First-principles data

According to HSE06, a zinc self-interstitial in Zn₃CdTe₄ [P4̄3m] has a transition level ε(2+/1+) measured from the VBM of 1.28 eV, a transition level ε(2+/1+) measured down from the CBM of 0.76 eV, a transition level ε(1+/0) measured from the VBM of 1.57 eV and a transition level ε(1+/0) measured down from the CBM of 0.47 eV.

According to r2SCAN+rVV10, P63/mmc Hf(0001) on R-3m KLaS2(0001) has a minimum atom–atom distance between film and substrate of 3.69 Å and an interface dipole barrier of 1.84 eV.

According to r2SCAN+rVV10, Ru₈Te₁₃S₃ [R3] has a compression modulus of 130 GPa.

At the HSE06+D3 level, Cd₂AsI [Pmma] shows a computed energy band gap of 1.85 eV.

At the HSE06 + spin-orbit coupling level, the interface of Zn₀.₉₃₇₅Cd₀.₀₆₂₅S₀.₅₆₂₅Se₀.₄₃₇₅ with Ge on Ge(110) (remark: this method failed a lab check: barrier for electrons) shows a conduction band offset ΔEc (positive if lower in Zn₀.₉₃₇₅Cd₀.₀₆₂₅S₀.₅₆₂₅Se₀.₄₃₇₅) of 0.040 eV.

At the r2SCAN+rVV10 level, Sn₂Na₂RbCl₇ [Imm2] shows a closest Sn–Cl contact distance of 2.56 Å, a closest Na–Cl contact distance of 2.77 Å and a closest Rb–Cl contact distance of 3.66 Å.

At the r2SCAN+rVV10 with HSE06 band edges level, P6₃/mmc WSe₂ (0001) covered by P6₃/mmc PdTe (101̄0) (remark: this method failed a lab check: a barrier's change between two metals on one substrate) shows an n-type SBH of 1.10 eV and a p-type SBH of 0.32 eV.

According to r2SCAN, CuGdOTe [P4/nmm] has a spacing between the uppermost valence band and the next one of like spin of 0.00 eV.

According to r2SCAN+rVV10, a-(ZrO₂)₀.₉₄₇(Ta₂O₅)₀.₀₅₃ (remark: a learned potential made the glass) has a site-averaged O Born charge of -2.58 e, a site-averaged Ta Born charge of 6.03 e and a site-averaged Zr Born charge of 5.20 e.

At the r2SCAN + spin-orbit coupling level, conduction electrons in Al₂ZnTe₃Se [P1] shows a Seebeck coefficient S at T = 900 K and doping concentration 1e+18 cm⁻³ of -553 μV K⁻¹, a Seebeck coefficient S at T = 900 K and doping concentration 1e+19 cm⁻³ of -360 μV K⁻¹, a Seebeck coefficient S at T = 900 K and doping concentration 1e+20 cm⁻³ of -202 μV K⁻¹ and a Seebeck coefficient S at T = 900 K and doping concentration 1e+21 cm⁻³ of -103 μV K⁻¹.

At the r2SCAN level, the nitrogen–tin complex (N_O–Sn_Hf) in baddeleyite-type HfO₂ (remark: some electrons of N_O–Sn_Hf(-3) may be the host's own) shows a complex binding energy (N_O′ + Sn_Hf′′ -> (N_O–Sn_Hf)′′′, positive = bound) of -0.64 eV.

According to r2SCAN+rVV10 with HSE06 band edges, P2₁/c Bi₂O₃ (010) covered by Pmmn Ag₃Sn (001) (remark: this method failed a lab check: a barrier's change between two metals on one substrate) has an n-type SBH of 0.898 eV and a p-type SBH of 2.16 eV.

At the r2SCAN level, LiSc2SbO6 [R3] shows a r2SCAN band gap without spin-orbit coupling of 4.54 eV.

According to r2SCAN, Na2LiGaAs2 [Cmce] (at 300 K) has a κph of 2.4 W m-1 K-1, a monoisotopic lattice thermal conductivity of 2.4 W m-1 K-1, a lattice thermal conductivity at a grain size of 100 nm of 1.9 W m-1 K-1, a thermal diffusivity of the lattice of 1.3 mm²/s, an isochoric heat capacity per unit volume of 1.88 MJ/(m³ K) and a heat-capacity-weighted mean anharmonic linewidth relative to frequency (%) of 1.7.

According to optB86b-vdW, IrCuAl4 [R-3m] has a near-Fermi-level density of states (DOS, window half-width ≈ 0.2 eV) of 0.338 states/eV per atom.

At the PBEsol level, HfTiCSb [P-6m2] shows an elastic constant C33 of 253.8 GPa, an elastic constant C44 of 111.4 GPa, an isotropic Poisson ratio (VRH) of 0.316, a polycrystalline longitudinal elastic wave velocity vl of 4.971 km/s, a transverse acoustic velocity vT in polycrystalline form of 2.578 km/s and a Debye temperature from elastic constants of 342.7 K.

At the r2SCAN level, CdMg₃Te₄ [P4̄3m] (-1.5% uniaxial deformation along [111]) shows a length of lattice vector a of 6.471 Å, a mass density of 4.266 g/cm^3, an average nearest-neighbor distance of 2.789 Å, a min. Mg–1NN distance of 2.781 Å, a longest Mg–neighbour distance in the first coordination sphere of 2.793 Å and a mean transverse strain ε_trans of 0.429 %.

At the DD-RSH-CAM level, hydrogen in an interstitial position in MoWSe₄ [P6̄m2] shows a transition level ε(1+/0) measured from the VBM of 1.25 eV, a transition level ε(1+/0) measured down from the CBM of 0.17 eV, a transition level ε(0/1-) measured from the VBM of 1.40 eV and a transition level ε(0/1-) measured down from the CBM of 0.02 eV.

According to PBEsol, matlockite-type BiOBr has an E_form of -1.18 eV atom⁻¹. When it is measured, the formation enthalpy is -297 kJ/mol, or -1.03 eV/atom.

According to r2SCAN, Fe₃NbTi₂ [P4/mmm] has an unsigned quadrupole coupling constant (QCC) of Nb of 4.34 MHz and a highest Nb NQR frequency of 0.724 MHz.

At the HSE06 + spin-orbit coupling level, BiIn [P4/nmm] shows a ratio of electrical conductivity to relaxation time at room temperature without doping of 64 ×10¹⁸ per Ω m s, a ratio of electrical conductivity to relaxation time at 600 K without doping of 69 ×10¹⁸ per Ω m s and a ratio of electrical conductivity to relaxation time at 900 K without doping of 77 ×10¹⁸ per Ω m s.

According to r2SCAN + spin-orbit coupling, conduction electrons in SnCd₂GeAs₄ [I4̄] (remark: The undoped crystal's own electrons and holes change the coefficient by 10 μV/K or more up to 10¹⁸ per cm³ at 600 K and up to 10¹⁸ at 900 K, and the second set's often at heavier doping and lower temperature too. Those values hang on the gap, and on giving electrons and holes the same relaxation time. r2SCAN usually makes a gap too narrow. HSE06 gives these bands a gap of 0.39 eV) has a Seebeck coefficient S at T = 600 K and doping concentration 1e+18 cm⁻³ of -90 μV K⁻¹ and a Seebeck coefficient S at T = 600 K and doping concentration 1e+19 cm⁻³ of -68 μV K⁻¹.

According to r2SCAN+rVV10, Ni(001) on CaCO3(10−14) (calcite structure) (remark: this method failed a lab check: a work of adhesion's change between two substrates) has a work of separation (WoS) of 0.89 J/m2, an interfacial work of adhesion (bounded above by 2γ of the metal) of 0.89 J/m2 and a contact angle of 134 deg.

At the PBEsol level, IrF₄ [Fdd2] (under 2.5 GPa) shows a computed energy band gap of 0.00 eV.

According to r2SCAN, SnPd₂La₂P [P6̄m2] has an average Bader volume of La of 22.3 Å^3, an average Bader volume of Pd of 23.3 Å^3, an average Bader volume of Sn of 27.4 Å^3 and an average Bader volume of P of 23.9 Å^3.

At the HSE12s level, the (10-10) surface of ZrTaAlC [P63mc] (5.5 Å film) shows a near-Fermi-level density of states (DOS, window half-width ≈ 0.2 eV) of 0.480 states/eV per atom.

At the r2SCAN+rVV10 with HSE06 band edges level, R3̄c AlF₃ (112̄0) covered by Fm3̄m TbAs (100) (remark: this method failed a lab check: a barrier's change between two metals on one substrate; 4f levels left out) shows an n-type SBH of 2.98 eV and a p-type SBH of 7.77 eV.

At the LDA level, RuFeZrSr₃O₉ [P3m1] shows a computed energy band gap of 0.00 eV.

At the r2SCAN+rVV10 level, Tl₃TeF [Pm3̄m] shows a volume of 28.7 Å^3/atom.

At the HISS level, SnY₂Ge [C2/m] (2:2 superlattice) shows a computed energy band gap of 0.00 eV.

At the r2SCAN level, ScZnSn2 [P4/mmm] shows a closest Sc–Sn contact distance of 3.07 Å and a closest Zn–Sn contact distance of 3.07 Å.

According to r2SCAN, SnNb₂Ta [P4₂/mmc] has a shortest Nb–Nb distance of 2.54 Å, a shortest Ta–Ta distance of 2.69 Å and a closest Ta–Sn contact distance of 2.95 Å.